Computed values

r²SCAN predicts that Ca2Ga7Al [P-4m2] has a ħω_p of 4.73 eV, a √⟨v_F²⟩ of 9.04 ×10⁵ m/s, a ρ<sub>0λ</sub> product of 21.7 ×10⁻¹⁶ Ω m², a lowest Drude plasma frequency of 2.60 eV, a maximum Drude plasma frequency of 5.49 eV and a ρ × λ (best axis) of 16.7 ×10⁻¹⁶ Ω m². r²SCAN predicts that YRh2Al5 [Immm] has a ħω_p of 4.77 eV, a √⟨v_F²⟩ of 5.78 ×10⁵ m/s, a ρ<sub>0λ</sub> product of 13.6 ×10⁻¹⁶ Ω m², a lowest Drude plasma frequency of 4.03 eV, a maximum Drude plasma frequency of 5.33 eV and a ρ × λ (best axis) of 11.0 ×10⁻¹⁶ Ω m². r²SCAN predicts that BaNiPdGa [R3m] has a ħω_p of 4.24 eV, a √⟨v_F²⟩ of 5.17 ×10⁵ m/s, a ρ<sub>0λ</sub> product of 15.6 ×10⁻¹⁶ Ω m², a lowest Drude plasma frequency of 1.96 eV, a maximum Drude plasma frequency of 5.01 eV and a ρ × λ (best axis) of 11.5 ×10⁻¹⁶ Ω m². r²SCAN gives AuCa<sub>2</sub>P<sub>3</sub>Zn<sub>2</sub> [No. 194] a ħω_p of 0.98 eV, a √⟨v_F²⟩ of 3.32 ×10⁵ m/s, a ρ<sub>0λ</sub> product of 200 ×10⁻¹⁶ Ω m², a lowest Drude plasma frequency of 0.16 eV, a maximum Drude plasma frequency of 1.19 eV and a ρ × λ (best axis) of 136 ×10⁻¹⁶ Ω m².